DFT results

SrCa5Zn6 in Cmmm / DFT-r2SCAN / DOS(E_F) 0.64 per eV per atom
TiGe2F8 in C2/m / DFT-HSE06 / calculated band-gap energy 3.82 eV